{"formula": "C12H16AgBF4N4O2", "sg": "P-4", "xc": "r2SCAN and r2SCAN+rVV10", "highest polar longitudinal frequency [cm-1]": 3100}
{"formula": "CaIn2F8", "sg": "C2/m", "xc": "r²SCAN", "highest polar longitudinal frequency [cm-1]": 628}
{"formula": "Na3GaB4O9", "sg": "P2_1/m, #11", "xc": "r²SCAN", "highest polar longitudinal frequency [cm-1]": 1454}
{"formula": "Ca4MgTe5", "sg": "R-3m, #166", "xc": "r2SCAN and r2SCAN+rVV10", "highest polar longitudinal frequency [cm-1]": 246}
{"formula": "Zn3WN4", "sg": "Pmn21", "xc": "r²SCAN", "highest polar longitudinal frequency [cm-1]": 890}
{"formula": "SrYAgSe2S", "sg": "Cmcm, #63", "xc": "r²SCAN", "highest polar longitudinal frequency [cm-1]": 279}
{"formula": "Cs7Ni4F15", "sg": "P2_1/c, #14", "xc": "r2SCAN+U and HSE06", "highest polar longitudinal frequency [cm-1]": 469}
{"formula": "La3CuO6", "sg": "P2/m, #10", "xc": "r²SCAN", "highest polar longitudinal frequency [cm-1]": 635}
{"formula": "MgAl2Te2Se2", "sg": "C2, #5", "xc": "r2SCAN and r2SCAN+rVV10", "highest polar longitudinal frequency [cm-1]": 379}
{"formula": "Ba2NiF6", "sg": "I4/mmm", "xc": "r2SCAN+U and HSE06", "highest polar longitudinal frequency [cm-1]": 521}
{"formula": "monazite-type bismuth orthophosphate", "xc": "r²SCAN", "highest polar longitudinal frequency [cm-1]": 1155}
{"formula": "NaLuGeO4", "sg": "Pnma", "xc": "r²SCAN", "highest polar longitudinal frequency [cm-1]": 861}
{"formula": "Cu2AsPO7", "sg": "Cm, #8", "xc": "r2SCAN and HSE06", "highest polar longitudinal frequency [cm-1]": 1212}
{"formula": "Bi5Al3Cl12", "sg": "R-3c, #167", "xc": "r2SCAN and r2SCAN+rVV10", "highest polar longitudinal frequency [cm-1]": 520}
{"formula": "SrV2O6 (strontium metavanadate)", "sg": "Pnma, #62", "xc": "r²SCAN", "highest polar longitudinal frequency [cm-1]": 1058}
{"formula": "Zn3In2Se6", "sg": "R3, #146", "xc": "r2SCAN and r2SCAN+rVV10", "highest polar longitudinal frequency [cm-1]": 251}
{"formula": "Ba3SrRu2O9", "sg": "C2/c, #15", "xc": "r2SCAN and HSE06", "highest polar longitudinal frequency [cm-1]": 765}
{"formula": "Sr5Ta4O15", "sg": "P-3c1, #165", "xc": "r²SCAN", "highest polar longitudinal frequency [cm-1]": 876}
{"formula": "In2TeS4", "sg": "I4/m", "xc": "r2SCAN and r2SCAN+rVV10", "highest polar longitudinal frequency [cm-1]": 323}
{"formula": "ZnCo2Se4", "sg": "Fd-3m, #227", "xc": "r²SCAN", "highest polar longitudinal frequency [cm-1]": 304}
{"formula": "β-hafnium chloronitride", "xc": "r2SCAN and r2SCAN+rVV10", "highest polar longitudinal frequency [cm-1]": 706}
{"formula": "LuScO3 (lutetium scandium oxide)", "sg": "P6_3cm, #185", "xc": "r²SCAN", "highest polar longitudinal frequency [cm-1]": 709}
{"formula": "BiHfSbO6", "sg": "P-31c, #163", "xc": "r²SCAN", "highest polar longitudinal frequency [cm-1]": 674}
{"formula": "Ba2NdRuO6", "sg": "C2/m, #12", "xc": "r2SCAN and HSE06", "highest polar longitudinal frequency [cm-1]": 710}